Simulation summary

| Formula | Functional | Remark | Result |
|---|---|---|---|
| Ca<sub>4</sub>Sb<sub>2</sub>O(001) (I4/mmm) grown on BaS(100) (Fm-3m) | r2SCAN+rVV10 | - | interfacial work of separation 1.05 J/m²; closest atomic contact across the interface 2.87 Å; interface dipole 1.49 eV |
| TbAs(100) (Fm-3m) grown on LaOBr(001) (P4/nmm) | r2SCAN+rVV10 | this method failed a lab check: work of separation | interfacial work of separation 0.66 J/m² |